Simulation summary

TiPdCuAl in F-43m
functional: r²SCAN
E above hull: 0.0 meV/atom
cohesive energy E_c: 4.64 eV atom⁻¹
N(E_F): 0.45 per eV per atom
γ_band: 4.28 mJ/(mol K²)
density ρ: 7.14 g cm⁻³

PuRuSb in P-62m
functional: r²SCAN
E above hull: 86 meV/atom
cohesive energy E_c: 4.62 eV atom⁻¹
N(E_F): 0.83 per eV per atom
γ_band: 5.85 mJ/(mol K²)
density ρ: 12.2 g cm⁻³
energy of formation including the spin-orbit interaction: -0.615 eV atom⁻¹